First-principles data

| formula | space group | functional | result |
|---|---|---|---|
| tetragonal Cu2CdI4 | I-42m | r²SCAN | volume of the conventional unit cell 465.5 Å³; number of atoms in the cell 14; volume per atom 33.25 Å³ |
| rhombohedral Ga2NP | R3m | DFT-LDA | volume of the conventional unit cell (hexagonal axes, Z = 3) 183.5 Å³ |
| In2ScAlAs4 | R3m | HSE | volume of the conventional unit cell (hexagonal axes) 649.0 Å³; number of formula units Z 3 |
| triclinic CuSe4S2Br2 | P-1 | r2SCAN+rVV10 | volume of the conventional unit cell (Z = 1) 226.0 Å³ |